DFT results

crystal, symmetry, case, functional, result
CeRu4Sn6, I-42m, -, r²SCAN, average Bader volume of Ce 21.6 Å3; average Bader volume of Ru 19.6 Å3; average Bader volume of Sn 22.1 Å3
Cs3Yb(SO4)3, Cc, -, r²SCAN, magnitude of the spin contribution to the ytterbium magnetic moment in the presence of SOC 0.85 μB
CsAuS3, C2/c, T = 300 K, r2SCAN+rVV10, median free path of the heat carriers 6.2 nm; median phonon group velocity (heat-carrying modes) 1.3 km/s; median lifetime of heat-carrying phonons 4.8 ps
BaTiSe3, Cc, -, r2SCAN+rVV10, "hole mass along an axis tilted 13° from [10−1] 0.50 m₀; b-axis hole mass mh,b 0.52 m₀; hole mass along an axis tilted 21° from [101] 2.0 m₀"